PtCuRuTa (space group Pmmm, no. 47)
functional: PBEsol
unit-cell volume (4 atoms): 56.72 Å³

GeAl2S4 (space group C2/m)
functional: PBEsol
unit-cell volume: 262.7 Å³
number of formula units Z: 2